Simulation summary

r2SCAN gives tetragonal intermetallic Hf2Zr6Pd3Ag (space group P4/mmm, tetragonal) a mean Bader charge (Pd) of -1.55 e and a mean Bader charge (Ag) of -1.13 e.

r2SCAN predicts that Ag2In2Zr2TeSe5 (space group Pm) has a mean electron effective mass of 0.96 m_e.

r2SCAN predicts that monoclinic hafnium cobalt nickel arsenide (Hf4CoNiAs2) (space group Pm, monoclinic) has a log moment slope with log volume of 4.95 and a hydrostatic bulk modulus of 155 GPa.

r2SCAN+U gives Li3MgNi3RuO8 (space group P2) a volume of 9.1 Å³/atom.

r2SCAN+U predicts that monoclinic cesium iron oxide (Cs4Fe2O5) (space group C2/c, monoclinic) has a volume of 22.6 Å³/atom.

r2SCAN+rVV10 gives RbLiLa2Se4 (space group Cmcm) (at 600 K) a frequency below which heat is carried (50%) of 34 cm-1 and a frequency below which heat is carried (90%) of 104 cm-1.

r2SCAN0 gives full-Heusler Ru2MnGe (remark: in its own antiferromagnetic order) a net magnetic moment of 0.00 μB/atom.

HSE06 predicts that tetragonal intermetallic HfScCu (space group P4/mmm, tetragonal) has a lowest optical phonon at the zone centre (negative if imaginary) of 44.45 cm⁻¹.